Calculated properties

Formula  Space group  Theory  Result
PdPtZn3Sn2  P63/mmc, No. 194  DFT-r2SCAN  ω_p 5.83 eV; r.m.s. Fermi speed 9.83 ×10⁵ m/s; bulk resistivity × electron mean free path 14.5 ×10⁻¹⁶ Ω m²; lowest plasma frequency ω_p 4.70 eV; ω_p,max 6.32 eV; electrical resistivity times electron mean free path (ρ·λ) for transport along the best axis 12.4 ×10⁻¹⁶ Ω m²
NiCuSn4  P4/mmm, No. 123  DFT-r2SCAN  ω_p 6.35 eV; r.m.s. Fermi speed 9.28 ×10⁵ m/s; bulk resistivity × electron mean free path 11.9 ×10⁻¹⁶ Ω m²; lowest plasma frequency ω_p 6.14 eV; ω_p,max 6.74 eV; electrical resistivity times electron mean free path (ρ·λ) for transport along the best axis 10.8 ×10⁻¹⁶ Ω m²
ScZrN2  P4/mmm, No. 123  DFT-r2SCAN  ω_p 6.53 eV; r.m.s. Fermi speed 9.43 ×10⁵ m/s; bulk resistivity × electron mean free path 11.1 ×10⁻¹⁶ Ω m²; lowest plasma frequency ω_p 6.50 eV; ω_p,max 6.55 eV; electrical resistivity times electron mean free path (ρ·λ) for transport along the best axis 11.0 ×10⁻¹⁶ Ω m²
Eu3Mn2CmO8  Amm2, No. 38  r²SCAN+U  ω_p 1.72 eV; r.m.s. Fermi speed 1.21 ×10⁵ m/s; lowest plasma frequency ω_p 0.16 eV; ω_p,max 2.10 eV
Nb7V  I4/mmm, No. 139  DFT-r2SCAN  ω_p 4.61 eV; r.m.s. Fermi speed 3.38 ×10⁵ m/s; bulk resistivity × electron mean free path 8.80 ×10⁻¹⁶ Ω m²; lowest plasma frequency ω_p 4.47 eV; ω_p,max 4.89 eV; electrical resistivity times electron mean free path (ρ·λ) for transport along the best axis 7.98 ×10⁻¹⁶ Ω m²
Mg4In5Ga  P4/mmm, No. 123  DFT-r2SCAN  ω_p 7.63 eV; r.m.s. Fermi speed 11.7 ×10⁵ m/s; bulk resistivity × electron mean free path 10.6 ×10⁻¹⁶ Ω m²; lowest plasma frequency ω_p 6.40 eV; ω_p,max 8.17 eV; electrical resistivity times electron mean free path (ρ·λ) for transport along the best axis 9.54 ×10⁻¹⁶ Ω m²
Ti4Sb2P  Pbam, No. 55  DFT-r2SCAN  ω_p 1.89 eV; r.m.s. Fermi speed 1.84 ×10⁵ m/s; bulk resistivity × electron mean free path 28.0 ×10⁻¹⁶ Ω m²; lowest plasma frequency ω_p 1.60 eV; ω_p,max 2.16 eV; electrical resistivity times electron mean free path (ρ·λ) for transport along the best axis 21.2 ×10⁻¹⁶ Ω m²
Pd3Ag4Au  Immm, No. 71  DFT-r2SCAN  ω_p 6.14 eV; r.m.s. Fermi speed 8.81 ×10⁵ m/s; bulk resistivity × electron mean free path 12.0 ×10⁻¹⁶ Ω m²; lowest plasma frequency ω_p 5.92 eV; ω_p,max 6.35 eV; electrical resistivity times electron mean free path (ρ·λ) for transport along the best axis 10.5 ×10⁻¹⁶ Ω m²
V2NiGa  P4/mmm, No. 123  DFT-r2SCAN  ω_p 4.20 eV; r.m.s. Fermi speed 3.11 ×10⁵ m/s; bulk resistivity × electron mean free path 9.54 ×10⁻¹⁶ Ω m²; lowest plasma frequency ω_p 4.11 eV; ω_p,max 4.24 eV; electrical resistivity times electron mean free path (ρ·λ) for transport along the best axis 8.55 ×10⁻¹⁶ Ω m²
BaLaMn2O5  P4/mmm  r²SCAN+U  ω_p 2.63 eV; r.m.s. Fermi speed 6.66 ×10⁵ m/s; bulk resistivity × electron mean free path 47.2 ×10⁻¹⁶ Ω m²; lowest plasma frequency ω_p 0.02 eV; ω_p,max 3.22 eV; electrical resistivity times electron mean free path (ρ·λ) for transport along the best axis 31.5 ×10⁻¹⁶ Ω m²
LaRh2In4  Pnma, No. 62  DFT-r2SCAN  ω_p 3.19 eV; r.m.s. Fermi speed 3.69 ×10⁵ m/s; bulk resistivity × electron mean free path 19.3 ×10⁻¹⁶ Ω m²; lowest plasma frequency ω_p 2.28 eV; ω_p,max 4.32 eV; electrical resistivity times electron mean free path (ρ·λ) for transport along the best axis 11.4 ×10⁻¹⁶ Ω m²
MgCu4Zn  F-43m  DFT-r2SCAN  ω_p 7.56 eV; r.m.s. Fermi speed 9.05 ×10⁵ m/s; bulk resistivity × electron mean free path 8.37 ×10⁻¹⁶ Ω m²
MgAgAl  Pnma, No. 62  DFT-r2SCAN  ω_p 5.69 eV; r.m.s. Fermi speed 8.99 ×10⁵ m/s; bulk resistivity × electron mean free path 14.3 ×10⁻¹⁶ Ω m²; lowest plasma frequency ω_p 5.23 eV; ω_p,max 6.04 eV; electrical resistivity times electron mean free path (ρ·λ) for transport along the best axis 13.4 ×10⁻¹⁶ Ω m²
Sr3Au2  R-3, No. 148  DFT-r2SCAN  ω_p 2.28 eV; r.m.s. Fermi speed 3.51 ×10⁵ m/s; bulk resistivity × electron mean free path 35.7 ×10⁻¹⁶ Ω m²; lowest plasma frequency ω_p 2.03 eV; ω_p,max 2.71 eV; electrical resistivity times electron mean free path (ρ·λ) for transport along the best axis 26.9 ×10⁻¹⁶ Ω m²
GdCI  C2/m, No. 12  r²SCAN+rVV10  ω_p 1.92 eV; r.m.s. Fermi speed 4.30 ×10⁵ m/s; bulk resistivity × electron mean free path 62.5 ×10⁻¹⁶ Ω m²; lowest plasma frequency ω_p 0.24 eV; ω_p,max 2.70 eV; electrical resistivity times electron mean free path (ρ·λ) for transport along the best axis 34.1 ×10⁻¹⁶ Ω m²
CaLa4N4  I4/m, No. 87  DFT-r2SCAN  ω_p 2.53 eV; r.m.s. Fermi speed 4.35 ×10⁵ m/s; bulk resistivity × electron mean free path 34.5 ×10⁻¹⁶ Ω m²; lowest plasma frequency ω_p 2.25 eV; ω_p,max 3.01 eV; electrical resistivity times electron mean free path (ρ·λ) for transport along the best axis 25.5 ×10⁻¹⁶ Ω m²
TaPt6Al  P4/mmm, No. 123  DFT-r2SCAN  ω_p 1.95 eV; r.m.s. Fermi speed 3.58 ×10⁵ m/s; bulk resistivity × electron mean free path 50.5 ×10⁻¹⁶ Ω m²; lowest plasma frequency ω_p 1.86 eV; ω_p,max 2.12 eV; electrical resistivity times electron mean free path (ρ·λ) for transport along the best axis 41.1 ×10⁻¹⁶ Ω m²
LaTi2Ni2  I4/mmm, No. 139  DFT-r2SCAN  ω_p 4.21 eV; r.m.s. Fermi speed 4.01 ×10⁵ m/s; bulk resistivity × electron mean free path 11.4 ×10⁻¹⁶ Ω m²; lowest plasma frequency ω_p 3.89 eV; ω_p,max 4.36 eV; electrical resistivity times electron mean free path (ρ·λ) for transport along the best axis 10.7 ×10⁻¹⁶ Ω m²
Zr2Ni3PtSi4  P-4m2, No. 115  DFT-r2SCAN  ω_p 3.39 eV; r.m.s. Fermi speed 3.96 ×10⁵ m/s; bulk resistivity × electron mean free path 18.5 ×10⁻¹⁶ Ω m²; lowest plasma frequency ω_p 2.42 eV; ω_p,max 3.79 eV; electrical resistivity times electron mean free path (ρ·λ) for transport along the best axis 15.0 ×10⁻¹⁶ Ω m²
Pd4Au3Bi  I4/mmm, No. 139  DFT-r2SCAN  ω_p 5.06 eV; r.m.s. Fermi speed 6.72 ×10⁵ m/s; bulk resistivity × electron mean free path 13.4 ×10⁻¹⁶ Ω m²; lowest plasma frequency ω_p 4.28 eV; ω_p,max 5.41 eV; electrical resistivity times electron mean free path (ρ·λ) for transport along the best axis 11.8 ×10⁻¹⁶ Ω m²
SrNiPdSb2  P4/nmm  DFT-r2SCAN  ω_p 3.76 eV; r.m.s. Fermi speed 4.76 ×10⁵ m/s; bulk resistivity × electron mean free path 18.0 ×10⁻¹⁶ Ω m²; lowest plasma frequency ω_p 1.94 eV; ω_p,max 4.40 eV; electrical resistivity times electron mean free path (ρ·λ) for transport along the best axis 13.5 ×10⁻¹⁶ Ω m²
Zr2TaRh  P4/mmm  DFT-r2SCAN  ω_p 4.71 eV; r.m.s. Fermi speed 4.59 ×10⁵ m/s; bulk resistivity × electron mean free path 11.1 ×10⁻¹⁶ Ω m²; lowest plasma frequency ω_p 3.31 eV; ω_p,max 5.27 eV; electrical resistivity times electron mean free path (ρ·λ) for transport along the best axis 9.12 ×10⁻¹⁶ Ω m²
LaFe2Al2B  P4/mmm, No. 123  DFT-r2SCAN  ω_p 2.08 eV; r.m.s. Fermi speed 2.74 ×10⁵ m/s; bulk resistivity × electron mean free path 33.3 ×10⁻¹⁶ Ω m²; lowest plasma frequency ω_p 1.71 eV; ω_p,max 2.24 eV; electrical resistivity times electron mean free path (ρ·λ) for transport along the best axis 28.4 ×10⁻¹⁶ Ω m²
YbNiAl  P-62m  DFT-r2SCAN  ω_p 3.08 eV; r.m.s. Fermi speed 2.32 ×10⁵ m/s; bulk resistivity × electron mean free path 14.7 ×10⁻¹⁶ Ω m²; lowest plasma frequency ω_p 2.59 eV; ω_p,max 3.86 eV; electrical resistivity times electron mean free path (ρ·λ) for transport along the best axis 9.20 ×10⁻¹⁶ Ω m²